ammonium bromide (P4/nmm)
functional: DFT-PBE
unit cell volume (Z = 2): 152.8 Å³

Ca2MnO3 (Immm)
functional: DFT-r2SCAN
unit cell volume: 152.2 Å³
number of atoms in the cell: 12
volume per atom: 12.68 Å³